1. BaZrN2 in P4/nmm: r²SCAN unit-cell volume 146.1 Å³, number of formula units Z 2
2. collapsed tetragonal CaFe2As2: MACE-MPA-0 (machine-learned potential) cell volume (Z = 2) 160.3 Å³, volume per atom 16.03 Å³
3. ordered Cd0.25Hg0.5Zn0.25Te0.75S0.25 in Cm: r²SCAN cell volume V 497.4 Å³, number of atoms in the cell 16, volume per atom 31.08 Å³
4. K2PbAs2 in Ibam: PBEsol volume of the unit cell 697.1 Å³, number of formula units Z 4
5. WNbAlN3 in P-62m: PET-OMAD-S (machine-learned potential) unit cell volume 127.4 Å³, number of formula units Z 2
6. HgSe in Pnma: HSE06+D3(BJ) cell volume V (8 atoms) 211.4 Å³
7. BaMnIrP2 in I-4m2: r²SCAN volume of the unit cell 199.7 Å³, number of atoms in the cell 10
8. In3P2As in P3m1: GFN1-xTB (tight binding) cell volume 162.2 Å³, number of formula units Z 1